First-principles data

tetragonal Co$_{2}$Pt$_{3}$ in I4/mmm, #139
functional: MEAM (force field)
unit-cell volume: 138.2 Å³
number of formula units Z: 2

hexagonal diiron arsenide in P$\bar{6}$2m, #189
functional: PET-OMat-S (machine-learned potential)
volume of the unit cell (9 atoms): 112.9 Å³
volume per atom: 12.55 Å³